Calculated properties

Experimentally, MoO3 (α, orthorhombic, Pnma) has a highest zone-centre phonon of 995 cm⁻¹ (powder, Raman-active modes only, Raman scattering). r2SCAN predicts that rhombohedral MoO3 (R3c) (remark: without LO-TO splitting) has an ω_max(Γ) of 1021 cm⁻¹.
HSE06 predicts that Cr on Hf's site in HfZr3O8 (I-42m) has a (+2/+1) defect level above the top of the valence band of 1.60 eV, a (+2/+1) defect level below the bottom of the conduction band of 4.24 eV, a (+1/0) defect level above the top of the valence band of 1.69 eV, a (+1/0) defect level below the bottom of the conduction band of 4.14 eV, a (0/-1) defect level above the top of the valence band of 2.34 eV and a (0/-1) defect level below the bottom of the conduction band of 3.50 eV.
PBEsol gives CoAgSn2 (P-3m1) a density of states within about 0.2 eV of the Fermi energy of 0.648 states/eV per atom, a mean Fermi speed of 5.345 10⁵ m/s, a Hill-averaged shear modulus GH of 38.78 GPa, a polycrystalline Young's modulus (Hill) of 103.1 GPa, an elastic stiffness constant C11 of 142.0 GPa and an elastic stiffness constant C12 of 81.83 GPa.
r2SCAN predicts that NaTaTeO6 (P-31c) has a main component Vzz of the EFG tensor at Na of 0.007 ×10²¹ V/m², a Na quadrupolar asymmetry parameter ηQ of 0.00, an abs(CQ) for Na of 0.017 MHz, a highest Na NQR frequency of 0.009 MHz, a main component Vzz of the EFG tensor at Ta of 18.0 ×10²¹ V/m² and a Ta quadrupolar asymmetry parameter ηQ of 0.00.
r2SCAN+SOC gives electrons in hexagonal BaGa4O7 (P63/m) a maximum power factor divided by relaxation time at 300 K of 2.3 ×10¹⁰ W/(m K² s) and a maximum power factor divided by relaxation time at 900 K of 12 ×10¹⁰ W/(m K² s).
r2SCAN+rVV10 gives the Al(110) [Fm-3m]/GeO2(110) [P42/mnm] interface, coincidence cell 3 (remark: this method failed a lab check: work of separation) a work of separation (WoS) of 1.85 J/m².
r2SCAN predicts that tetragonal HfPd6Au (P4/mmm) has a Hf quadrupolar asymmetry parameter ηQ of 0.00.
r2SCAN gives tetragonal Ag3CuS2 (I41/a) an E_form of -0.15 eV atom⁻¹.